DFT results

At the HSE03 level, Y4Ti4Ga3Ge (I4mm, No. 107) (using the Y4Ti4Si3Ge cell parameters) shows a density of states within about 0.4 eV of the Fermi level of 0.828 states/eV per atom.
According to HSE06 + spin-orbit coupling, Sc2Rh5SiB2 (P4/mbm, No. 127) has a undoped conductivity over relaxation time (a, 300 K) of 45 ×10¹⁸ per Ω m s, a undoped conductivity over relaxation time (a, 600 K) of 45 ×10¹⁸ per Ω m s, a undoped conductivity over relaxation time (a, 900 K) of 45 ×10¹⁸ per Ω m s, a undoped conductivity over relaxation time (c, 300 K) of 660 ×10¹⁸ per Ω m s, a undoped conductivity over relaxation time (c, 600 K) of 650 ×10¹⁸ per Ω m s and a undoped conductivity over relaxation time (c, 900 K) of 630 ×10¹⁸ per Ω m s.
At the OFR2 level, TiV5 (C2/m, No. 12) shows a volume of 13.7 Å³ per atom.
According to DFT (PBEsol), CaRhP (I41md) has a density of states within about 0.2 eV of the Fermi level of 0.448 states/eV per atom, a shear modulus (Hill average) of 38.34 GPa, a Young's modulus (Hill average) of 103.1 GPa, an elastic constant C11 of 152.8 GPa, an elastic constant C12 of 63.36 GPa and an elastic constant C13 of 95.37 GPa.
At the r2SCAN+DMFT at 600 K with a fixed double counting level, Th2MnCoC2H2 (P42/mnm, No. 136) (double counting: fixed, bands: r2scan, kelvin: 600) shows a magnetic ions' share of the states at the poorer edge of the gap by DMFT, taken as 0 if there is no gap or a wide band sets it of 0.00 %.
According to r2SCAN + spin-orbit coupling, holes in AgBO2 (Cc) has a Seebeck coefficient at 300 K (doping 1e+18 per cm³) of 577 μV/K, a Seebeck coefficient at 300 K (doping 1e+19 per cm³) of 380 μV/K, a Seebeck coefficient at 300 K (doping 1e+20 per cm³) of 194 μV/K and a Seebeck coefficient at 300 K (doping 1e+21 per cm³) of 46 μV/K.
At the r2SCAN+rVV10 level, KYGeS4 (P21, No. 4) shows an elastic constant (C44) of 9.9 GPa, an elastic constant (C55) of 15.1 GPa, an elastic constant (C66) of 17.9 GPa, an elastic constant (C15) of -9.5 GPa, an elastic constant (C25) of 0.0 GPa and an elastic constant (C35) of 0.6 GPa.
According to HSE06 hybrid DFT, Ca3SbP (R3c, No. 161) has a theoretical least direct gap of 2.00 eV, a theoretical band gap with spin-orbit coupling of 1.94 eV and a theoretical least direct gap with spin-orbit coupling of 1.94 eV.